[r²SCAN+rVV10 shifted to the HSE06 gap] C7H6BFO2 (space group P-1, triclinic): long-wavelength index of refraction = 1.73, optical permittivity ε_opt = 3.00, n(589 nm) = 1.77, long-wavelength refractive-index anisotropy = 0.381, birefringence (λ = 589 nm) = 0.424, constringence = 26
[r²SCAN+rVV10 shifted to the HSE06 gap] Ag2HgSnTe2S2 (space group C2): long-wavelength index of refraction = 3.16, optical permittivity ε_opt = 9.98, n(589 nm) = 3.26, long-wavelength refractive-index anisotropy = 0.179, birefringence (λ = 589 nm) = 0.792, threshold energy for direct absorption of 1 per micrometer = 0.67 eV
[r²SCAN shifted to the HSE06 gap] Cs1 H2 O4 P1 (space group P21/c, monoclinic): long-wavelength index of refraction = 1.53, optical permittivity ε_opt = 2.35, n(589 nm) = 1.54, long-wavelength refractive-index anisotropy = 0.023, birefringence (λ = 589 nm) = 0.024, constringence = 81; vs experimental value: Cs1 H2 O4 P1 (P21/m): refractive index 1.524 (at 589 nm, greatest principal value, optical microscopy)
[r²SCAN+U shifted to the HSE06 gap] C1 Mn1 O3 (space group Pnma, orthorhombic): long-wavelength index of refraction = 1.74, optical permittivity ε_opt = 3.02, n(589 nm) = 1.76, long-wavelength refractive-index anisotropy = 0.144, birefringence (λ = 589 nm) = 0.154, constringence = 46; vs experimental value: C1 Mn1 O3 (calcite type, R-3c): refractive index 1.738 (geometric mean of ordinary (twice) and extraordinary indices); C1 Mn1 O3 (rhodochrosite, R-3c): size of the birefringence 0.219 (at 589 nm, uniaxial negative)
[r²SCAN+rVV10 shifted to the HSE06 gap] Cl5 Cs1 Na1 Y1 (space group C2/c, monoclinic): long-wavelength index of refraction = 1.62, optical permittivity ε_opt = 2.63, n(589 nm) = 1.64, long-wavelength refractive-index anisotropy = 0.020, birefringence (λ = 589 nm) = 0.022, constringence = 43
[r²SCAN+rVV10 shifted to the HSE06 gap] C8H34Co4N4O18P6 (space group P-1, triclinic): long-wavelength index of refraction = 1.54, optical permittivity ε_opt = 2.38, n(589 nm) = 1.55, long-wavelength refractive-index anisotropy = 0.010, birefringence (λ = 589 nm) = 0.010, constringence = 77
[r²SCAN+rVV10 shifted to the HSE06 gap] ordered Cs0.25Rb0.5Li0.25Br (space group Cmcm, orthorhombic): long-wavelength index of refraction = 1.62, optical permittivity ε_opt = 2.62, n(589 nm) = 1.64, long-wavelength refractive-index anisotropy = 0.004, birefringence (λ = 589 nm) = 0.004, constringence = 38
[r²SCAN shifted to the HSE06 gap] Rb3AsO3 (space group P213): long-wavelength index of refraction = 1.71, optical permittivity ε_opt = 2.94, n(589 nm) = 1.75, constringence = 26, threshold energy for direct absorption of 1 per micrometer = 4.53 eV, theoretical absorption onset energy minus bandgap = 0.00 eV
[r²SCAN shifted to the HSE06 gap] Li3Sr2US6 (space group C2/m): long-wavelength index of refraction = 2.16, optical permittivity ε_opt = 4.66, n(589 nm) = 2.26, long-wavelength refractive-index anisotropy = 0.022, birefringence (λ = 589 nm) = 0.019, constringence = 15
[r²SCAN+U shifted to the HSE06 gap] Co2Fe3W(PO4)6 (space group R3): long-wavelength index of refraction = 1.88, optical permittivity ε_opt = 3.54, n(589 nm) = 2.01, long-wavelength refractive-index anisotropy = 0.024, birefringence (λ = 589 nm) = 0.139, threshold energy for direct absorption of 1 per micrometer = 2.21 eV
[r²SCAN shifted to the HSE06 gap + SOC] Br6 K1 Na1 Te1 (space group P312, trigonal): long-wavelength index of refraction = 2.10, optical permittivity ε_opt = 4.39, n(589 nm) = 2.30, long-wavelength refractive-index anisotropy = 0.004, birefringence (λ = 589 nm) = 0.015, constringence = 5.6
[r²SCAN shifted to the HSE06 gap] SnB2S4 (space group Cccm): long-wavelength index of refraction = 2.74, optical permittivity ε_opt = 7.50, n(589 nm) = 2.99, long-wavelength refractive-index anisotropy = 0.109, birefringence (λ = 589 nm) = 0.188, threshold energy for direct absorption of 1 per micrometer = 2.87 eV
[r²SCAN shifted to the HSE06 gap] Na2CdSiS4 (space group I-4): long-wavelength index of refraction = 2.03, optical permittivity ε_opt = 4.14, n(589 nm) = 2.11, long-wavelength refractive-index anisotropy = 0.028, birefringence (λ = 589 nm) = 0.025, constringence = 20
[r²SCAN+rVV10 shifted to the HSE06 gap] Cs4K2BiP (space group P-6m2): long-wavelength index of refraction = 2.68, optical permittivity ε_opt = 7.16, long-wavelength refractive-index anisotropy = 0.081, birefringence (λ = 589 nm) = 1.730, threshold energy for direct absorption of 1 per micrometer = 0.95 eV
[r²SCAN shifted to the HSE06 gap] Li2LaInO4 (space group I-42m): long-wavelength index of refraction = 1.93, optical permittivity ε_opt = 3.74, n(589 nm) = 1.97, long-wavelength refractive-index anisotropy = 0.024, birefringence (λ = 589 nm) = 0.028, constringence = 33
[r²SCAN shifted to the HSE06 gap] δ-LaB3O6: long-wavelength index of refraction = 1.79, optical permittivity ε_opt = 3.19, n(589 nm) = 1.80, long-wavelength refractive-index anisotropy = 0.029, birefringence (λ = 589 nm) = 0.030, constringence = 78; vs experimental value: LaB3O6 (monoclinic, C2/c): refractive index 1.798 (single crystal, at 589 nm, greatest principal value)
[r²SCAN+rVV10 shifted to the HSE06 gap] Cs2 Hf1 Tb2 Te6 (space group C2/m, monoclinic): long-wavelength index of refraction = 2.61, optical permittivity ε_opt = 6.79, n(589 nm) = 3.24, long-wavelength refractive-index anisotropy = 0.274, birefringence (λ = 589 nm) = 0.826, threshold energy for direct absorption of 1 per micrometer = 2.20 eV
[r²SCAN+rVV10 shifted to the HSE06 gap] C7H14Ag2N4S2 (space group P-1): long-wavelength index of refraction = 1.81, optical permittivity ε_opt = 3.29, n(589 nm) = 1.85, long-wavelength refractive-index anisotropy = 0.281, birefringence (λ = 589 nm) = 0.315, constringence = 29
[r²SCAN shifted to the HSE06 gap] C2 N7 O6 Rb1 (space group P-1, triclinic): long-wavelength index of refraction = 1.69, optical permittivity ε_opt = 2.87, n(589 nm) = 1.73, long-wavelength refractive-index anisotropy = 0.135, birefringence (λ = 589 nm) = 0.149, constringence = 27
[r²SCAN+rVV10 shifted to the HSE06 gap] Ba1 Cl8 In2 Th1 (space group Pmmm, orthorhombic): long-wavelength index of refraction = 1.94, optical permittivity ε_opt = 3.76, n(589 nm) = 2.00, long-wavelength refractive-index anisotropy = 0.055, birefringence (λ = 589 nm) = 0.069, constringence = 19
[r²SCAN+rVV10 shifted to the HSE06 gap] C12H15ClO3 (space group P21, monoclinic): long-wavelength index of refraction = 1.67, optical permittivity ε_opt = 2.78, n(589 nm) = 1.68, long-wavelength refractive-index anisotropy = 0.045, birefringence (λ = 589 nm) = 0.047, constringence = 57
[r²SCAN+rVV10 shifted to the HSE06 gap] C18H16N2O2 (space group P-1): long-wavelength index of refraction = 1.87, optical permittivity ε_opt = 3.52, n(589 nm) = 1.98, long-wavelength refractive-index anisotropy = 0.472, birefringence (λ = 589 nm) = 0.630, constringence = 9.0
[r²SCAN+rVV10 shifted to the HSE06 gap] I2 K4 S1 (space group I4/mmm, tetragonal): long-wavelength index of refraction = 1.69, optical permittivity ε_opt = 2.84, n(589 nm) = 1.75, long-wavelength refractive-index anisotropy = 0.008, birefringence (λ = 589 nm) = 0.004, threshold energy for direct absorption of 1 per micrometer = 2.62 eV
[r²SCAN+rVV10 shifted to the HSE06 gap] Br5 Te4 U1 (space group P-1, triclinic): long-wavelength index of refraction = 2.49, optical permittivity ε_opt = 6.18, n(589 nm) = 2.83, long-wavelength refractive-index anisotropy = 0.254, birefringence (λ = 589 nm) = 0.490, threshold energy for direct absorption of 1 per micrometer = 2.05 eV
[r²SCAN+rVV10 shifted to the HSE06 gap] BaThBr6 (space group Pmma): long-wavelength index of refraction = 2.03, optical permittivity ε_opt = 4.12, n(589 nm) = 2.09, long-wavelength refractive-index anisotropy = 0.058, birefringence (λ = 589 nm) = 0.063, constringence = 24
[r²SCAN shifted to the HSE06 gap] O6 Pd1 Rh1 Sr1 (space group P312, trigonal): long-wavelength index of refraction = 3.07, optical permittivity ε_opt = 9.40, n(589 nm) = 1.38, long-wavelength refractive-index anisotropy = 0.536, birefringence (λ = 589 nm) = 0.630, threshold energy for direct absorption of 1 per micrometer = 1.28 eV
[r²SCAN shifted to the HSE06 gap] F6 Li2 Si1 (space group P42/mnm, tetragonal): long-wavelength index of refraction = 1.38, optical permittivity ε_opt = 1.91, n(589 nm) = 1.38, long-wavelength refractive-index anisotropy = 0.009, birefringence (λ = 589 nm) = 0.010, constringence = 160
[r²SCAN+rVV10 shifted to the HSE06 gap] ordered ZrBr1.5Cl0.5 (space group Pmn21, orthorhombic): long-wavelength index of refraction = 3.08, optical permittivity ε_opt = 9.47, n(589 nm) = 2.80, long-wavelength refractive-index anisotropy = 1.713, birefringence (λ = 589 nm) = 0.918, threshold energy for direct absorption of 1 per micrometer = 1.21 eV
[r²SCAN shifted to the HSE06 gap + SOC] Bi1 Cl2 Zr1 (space group P-1, triclinic): long-wavelength index of refraction = 3.59, optical permittivity ε_opt = 12.9, long-wavelength refractive-index anisotropy = 1.974, birefringence (λ = 589 nm) = 0.781, threshold energy for direct absorption of 1 per micrometer = 0.89 eV
[r²SCAN+rVV10 shifted to the HSE06 gap] Pa1 Se3 Sn1 (space group P21/m, monoclinic): long-wavelength index of refraction = 2.66, optical permittivity ε_opt = 7.06, n(589 nm) = 2.80, long-wavelength refractive-index anisotropy = 0.182, birefringence (λ = 589 nm) = 0.225, threshold energy for direct absorption of 1 per micrometer = 1.77 eV
[r²SCAN+rVV10 shifted to the HSE06 gap] Ba1 Mg1 Se4 Sr2 (space group Cmcm, orthorhombic): long-wavelength index of refraction = 2.19, optical permittivity ε_opt = 4.79, n(589 nm) = 2.30, long-wavelength refractive-index anisotropy = 0.021, birefringence (λ = 589 nm) = 0.018, constringence = 15
[r²SCAN shifted to the HSE06 gap] Ir1 Sn1 V1 (space group F-43m, cubic): long-wavelength index of refraction = 4.87, optical permittivity ε_opt = 23.8, n(589 nm) = 5.57, threshold energy for direct absorption of 1 per micrometer = 1.68 eV, theoretical absorption onset energy minus bandgap = 0.43 eV, threshold energy for direct absorption of 10 per micrometer = 1.68 eV